Crystal	Symmetry	Theory	Remark	Result
Na6MgF8	Fm-3m	r2SCAN	-	unit cell volume 765.6 Å³; number of atoms in the cell 60
Ba<sub>3</sub>Mg<sub>2</sub>As<sub>4</sub>	C2/m	r2SCAN	-	conventional cell volume (Z = 2) 534.7 Å³
VSn<sub>3</sub>Se<sub>8</sub>	P2/m	r2SCAN+rVV10	-	unit-cell volume (Z = 1) 299.4 Å³; volume per atom 24.95 Å³
CaMnPb	Imm2	PBE	-	volume of the unit cell 920.2 Å³; number of formula units Z 12
InGaSe<sub>3</sub>	P6<sub>1</sub>	r2SCAN+rVV10	-	conventional cell volume (30 atoms) 796.2 Å³; volume per atom 26.54 Å³
ordered ZnS<sub>0.5</sub>Te<sub>0.5</sub>	P-4m2	Stillinger-Weber (force field)	-	cell volume V (4 atoms) 96.92 Å³; volume per atom 24.23 Å³
La3Mg4Sc	P4/mmm	HSE06	-	cell volume (Z = 1) 235.7 Å³
MgMoN2	P63/mmc	r2SCAN	-	conventional cell volume (8 atoms) 77.04 Å³
ordered Al<sub>1.5</sub>Ga<sub>0.5</sub>O<sub>3</sub>	Cm	LDA	-	cell volume V 192.5 Å³; number of atoms in the cell 20; volume per atom 9.627 Å³
TaCoNiAl	F-43m	PBEsol	-	unit cell volume (16 atoms) 205.1 Å³; volume per atom 12.82 Å³
NaCl-type SnAs	-	PET-OMAD-S (machine-learned potential)	-	unit cell volume (8 atoms) 186.2 Å³; volume per atom 23.28 Å³
PtNi<sub>5</sub>Si<sub>6</sub>	Pmm2	mBEEF	-	cell volume (12 atoms) 140.5 Å³
HfNi<sub>2</sub>B<sub>2</sub>	I4/mmm	r2SCAN	-	cell volume (Z = 2) 101.0 Å³
Nb<sub>2</sub>TiVSi<sub>4</sub>	Pmm2	PBEsol	-	volume of the conventional unit cell 117.3 Å³; number of formula units Z 1
Ca<sub>3</sub>La<sub>6</sub>B<sub>2</sub>CSn<sub>3</sub>	C2/m	r2SCAN	-	unit cell volume (Z = 2) 850.9 Å³
HfTiTaN<sub>3</sub>	P3m1	PET-OMat-S (machine-learned potential)	-	unit cell volume (6 atoms) 64.24 Å³; volume per atom 10.71 Å³
NaIrSe<sub>2</sub>	Fd-3m	r2SCAN+rVV10	-	cell volume 1265 Å³; number of formula units Z 16; volume per atom 19.76 Å³
PbB<sub>12</sub>H<sub>12</sub>	P31c	r2SCAN	-	unit-cell volume (Z = 2) 495.0 Å³; volume per atom 9.900 Å³
Mn<sub>2</sub>CuAl	C2/m	r2SCAN	-	unit-cell volume 108.6 Å³; number of atoms in the cell 8
Be<sub>3</sub>Cd<sub>2</sub>Si<sub>5</sub>P<sub>10</sub>	C2	PBE	-	volume of the conventional unit cell 748.0 Å³; number of atoms in the cell 40
Sc2Ge2O7	Fd-3m	r2SCAN+rVV10	-	unit cell volume (Z = 8) 880.9 Å³
Ba<sub>2</sub>B<sub>10</sub>O<sub>17</sub>	P-1	HSEsol	it relaxed far from the starting structure	cell volume 616.5 Å³; number of atoms in the cell 58; volume per atom 10.63 Å³
Zr<sub>3</sub>NbN<sub>4</sub>	I4/mmm	HSE06	-	volume of the conventional unit cell 184.2 Å³; number of formula units Z 2
SnO	Pmn2<sub>1</sub>	PET-OMat-S+D3(BJ) (machine-learned potential)	-	cell volume 72.30 Å³; number of atoms in the cell 4
ZnHg3SSeTe2	Fmm2	PBEsol	-	unit cell volume 1856 Å³; number of atoms in the cell 64
ZnHg<sub>2</sub>Te<sub>3</sub>	I-4m2	PET-MAD-S 1.6 (machine-learned potential)	-	unit cell volume 396.2 Å³; number of formula units Z 2; volume per atom 33.02 Å³
zinc-blende MnS	-	PBE	-	volume of the unit cell 164.2 Å³; number of formula units Z 4
Lu	P6<sub>3</sub>/mmc	r2SCAN	-	unit cell volume (2 atoms) 57.99 Å³
SrLaScO4	I4mm	TPSS	-	unit cell volume 206.6 Å³; number of atoms in the cell 14
ZnCd2HgS4	P-42m	PBEsol	-	cell volume 186.8 Å³; number of formula units Z 1
CoPt<sub>9</sub>Cu<sub>2</sub>	P4/mmm	r2SCAN	-	cell volume V (Z = 1) 173.4 Å³
Hf<sub>2</sub>Ta<sub>3</sub>MoC<sub>6</sub>	Cm	MACE-MPA-0 (machine-learned potential)	-	unit cell volume 275.6 Å³; number of atoms in the cell 24; volume per atom 11.48 Å³